Calculated properties

formula & symmetry & theory & γ [mJ/(mol K²)] \\
\hline
In2CoNiSb2 & R3m & PBEsol+DMFT & 5.838 \\